First-principles data

SnPtSe in Pca2₁, orthorhombic, temperature: 300 | self-consistent phonons (a learned potential corrected by r2SCAN, on DFT's structure as the potential relaxed it when warm) | vibrational contribution to the free energy at 300 K by SCPH with an interatomic potential corrected to the r2SCAN level -28.6 meV per atom | SCPH phonon entropy Sph(300 K) from an ML potential with an r²SCAN correction 106.5 J/(mol K) | dynamical stabilization temperature (SCPH, r2SCAN-corrected potential) 0.0 K | SCPH anharmonicity σ at T = 300 K excluding zero-point fluctuations (interatomic potential corrected to the r2SCAN level) 0.16